Simulation summary

At the r2SCAN+rVV10 level, ErAs(100) deposited on GeSe(001) shows a shortest distance across of 2.88 Å and an interface dipole of -0.109 eV.